Simulation summary

At the Boltzmann equation in PET-MAD, on a structure that the potential relaxed and DFT didn't, with S's mass set to 79 level, triclinic RhIr₃S₆ (space group P-1) (temperature: 300, mass of: S, mass: 79.0) shows a relative coherence contribution to the lattice thermal conductivity at 300 K (BTE, machine-learned potential, mass of one element modified) of 0.82 %, a MLP-BTE ratio of four-phonon to total scattering for heat-conducting modes at T = 300 K, with the mass of one atomic species altered of 1.8 %, a phonon MFP at 50% κ_L accumulation at 300 K from the MLIP-based BTE with the atomic mass of one element modified of 79.1 nm, a lattice thermal conductivity along the a axis at 300 K from the Boltzmann transport equation using a machine learning interatomic potential, with the mass of one element altered of 13.90 W/(m·K), a lattice thermal conductivity along the b axis at 300 K from the Boltzmann transport equation using a machine-learning potential with the atomic mass of one element changed of 19.27 W/(m·K) and a c-axis κ_L at 300 K (MLIP, phonon BTE, one element's mass modified) of 16.25 W/(m·K).